First-principles data

When orthorhombic Cu3NbTe2S2 (space group Cmm2, orthorhombic) (T = 300 K) is calculated with r2SCAN, the median phonon mean free path for heat conduction is 77 nm, the thermal-conductivity-weighted median phonon group velocity is 1.9 km s⁻¹ and the thermal-conductivity-weighted median phonon lifetime is 40 ps.